DFT (r2SCAN) run on Ta3W2Cu in P4/mmm finished: conventional cell volume = 97.45 Å³, number of atoms in the cell = 6
MACE-MPA-0 (machine-learned potential) run on SrFe2As2 in I4/mmm finished: volume of the conventional unit cell = 180.2 Å³, number of formula units Z = 2
DFT (LDA) run on A15 Nb3Ir finished: volume of the unit cell (Z = 2) = 131.2 Å³
DFT (LDA) run on K2Au3Tl in Pmma finished: unit-cell volume (Z = 2) = 313.1 Å³
DFT (r2SCAN) run on La3Pd3Si in C2/m finished: cell volume = 675.9 Å³, number of formula units Z = 4
DFT (r2SCAN) run on SrO in P-3m1 finished: unit cell volume (Z = 5) = 171.0 Å³, volume per atom = 17.10 Å³
HISS run on PbAl4Sb4S in R3m finished: unit cell volume (hexagonal axes, Z = 3) = 905.0 Å³
MACE-MPA-0 (machine-learned potential) run on HfAgZn in P-62m finished: unit cell volume (9 atoms) = 161.2 Å³
DFT-PBE run on LiAlSe2 in Pna21 finished: volume of the unit cell (Z = 4) = 380.8 Å³
DFT (r2SCAN) run on Sc11Ga4Al9 in Cmmm finished: cell volume (48 atoms) = 908.2 Å³, volume per atom = 18.92 Å³
DFT (r2SCAN) run on W6RhPt in P4/mmm finished: cell volume V = 124.3 Å³, number of formula units Z = 1
r2SCAN+rVV10 run on Mg2NiP2 in C2/m finished: unit cell volume = 985.2 Å³, number of formula units Z = 12
DFT (r2SCAN) run on Ti3Al in P63/mmc finished: cell volume = 132.5 Å³, number of formula units Z = 2
DFT (r2SCAN) run on KTi4O6 in P21/m finished: cell volume V (22 atoms) = 276.3 Å³
DFT (LDA) run on Hg3SeTe2 in I-4m2 finished: unit cell volume = 382.5 Å³, number of atoms in the cell = 12
r2SCAN+rVV10 run on Rb2CrI4 in P21/c finished: conventional cell volume (Z = 2) = 586.2 Å³